DFT results

CsYP2Se4S3 (space group C2, no. 5) by r2SCAN+rVV10 -> E above hull 41 meV per atom, cohesion energy 3.86 eV/atom, crystal density 3.66 g cm⁻³
Zr4SnN2S (space group P-6m2, no. 187) by DFT-r2SCAN -> imaginary dielectric function ε2 (interband only) at 3 eV 12, imaginary dielectric function ε2 (interband only) at 5 eV 7.1